Simulation summary

| Crystal | Symmetry | Theory | C_abs/V of a small sphere in water (400–700 nm) [μm²/μm³] | C_abs/V of a small sphere in water (700–1350 nm) [μm²/μm³] |
|---|---|---|---|---|
| Cu2PdGa | P4/mmm | r2SCAN | 21 | 4.4 |
| Pa3PuO8 | No. 221 | r2SCAN+U | 6.8 | 13 |
| Hf2GeAs | P4/mmm | r2SCAN | 12 | 9.3 |
| ScSe (scandium monoselenide) | No. 194 | r2SCAN | 27 | 11 |
| YNi2GeSi | No. 107 | r2SCAN | 21 | 8.0 |
| Ba3Ga2Si3 | No. 63 | r2SCAN | 15 | 8.1 |
| Ca3Zn2In2 | No. 65 | r2SCAN | 28 | 4.6 |
| Sr2Ag3Ge | Pmm2 | r2SCAN | 25 | 12 |